First-principles data

tetragonal PdNi2MnN [P4/mmm] by DFT (r2SCAN) => C11 331 GPa, C12 143 GPa, C13 126 GPa, C33 320 GPa, C44 70.0 GPa, C66 76.8 GPa
triclinic Ti2Cr2LaCa3O12 [P1] by r2SCAN+U => C24 1.9 GPa, C25 2.3 GPa, C26 2.8 GPa, C34 -0.8 GPa, C35 -3.5 GPa, C36 4.3 GPa
monoclinic Ga2RuY2 [C2/m] by DFT (r2SCAN) => C11 99.2 GPa, C12 90.7 GPa, C13 53.9 GPa, C22 127 GPa, C23 59.7 GPa, C33 165 GPa
cubic CuRh2Sb [Fm-3m] by DFT (r2SCAN) (remark: elastically unstable) => C12 242 GPa, C44 94.1 GPa
orthorhombic MgCuO2 [Cmme] by DFT (r2SCAN) => C44 98.3 GPa, C55 63.6 GPa, C66 107 GPa
Y2Ni2Sb [P4/mbm] by DFT (r2SCAN) => C11 153 GPa, C12 58.0 GPa, C13 64.7 GPa, C33 146 GPa, C44 34.4 GPa, C66 30.1 GPa
norsethite BaMgC2O6 [R-3c] by DFT (r2SCAN) => C11 189 GPa, C12 71.9 GPa, C13 45.8 GPa, C33 70.5 GPa, C44 13.1 GPa, C14 -5.2 GPa
monoclinic W2Ba2N5 [C2/m] by DFT (r2SCAN) => C46 16.1 GPa
triclinic C2H6MnO6P2 [P-1] by r2SCAN+rVV10 => C44 16.7 GPa, C55 29.9 GPa, C66 31.9 GPa, C14 -3.2 GPa, C15 -6.2 GPa, C16 -8.0 GPa
AsPO5 [C2/c] by DFT (r2SCAN) => C44 56.7 GPa, C55 142 GPa, C66 77.4 GPa, C15 25.8 GPa, C25 35.5 GPa, C35 -21.8 GPa
hexagonal Ni7Mo [P-6m2] by DFT (r2SCAN) => C11 376 GPa, C12 185 GPa, C13 147 GPa, C33 409 GPa, C44 66.1 GPa
orthorhombic Zn2Ag2La3 [Immm] by DFT (r2SCAN) => C11 51.3 GPa, C12 32.0 GPa, C13 36.4 GPa, C22 98.1 GPa, C23 38.6 GPa, C33 72.8 GPa
tetragonal RuTaBaAs2 [I-4m2] by DFT (r2SCAN) => C11 133 GPa, C12 82.5 GPa, C13 62.7 GPa, C33 112 GPa, C44 19.4 GPa, C66 35.1 GPa
PbSO3 [Pnma] by DFT (r2SCAN) => C44 25.7 GPa, C55 26.6 GPa, C66 18.4 GPa
trigonal MnNiCa2O6 [P312] by r2SCAN+U and HSE06 => C11 173 GPa, C12 86.2 GPa, C13 62.1 GPa, C33 323 GPa, C44 56.3 GPa, C15 1.0 GPa
Ca2ZnWO6 [C2/m] by DFT (r2SCAN) => C44 56.1 GPa, C55 62.3 GPa, C66 51.2 GPa, C15 -22.6 GPa, C25 -2.6 GPa, C35 -24.8 GPa